compound, theory, work of separation W_sep [J/m^2], shortest nearest-neighbor distance across the interface [angstrom], work function of WN minus that of MoB [eV]
α-MoB(001) covered by hexagonal WN(10-10), r2SCAN+rVV10, 1.68, 1.53, 0.36